Simulation summary

## SrCoOSe in P63mc
r2SCAN results
average cobalt spin moment with its induced spin polarisation included: 3 μB

## V₃Sn in Pm3̄n, No. 223
r2SCAN results
remark: The state that began with all its spins parallel has lost its moments, and lies 55 meV per spin above this order in r2SCAN, which is far less than parallel spins do in the model. So its spins don't follow the model, and none of these values can be relied on
average vanadium spin moment with its induced spin polarisation included: 1.68 μB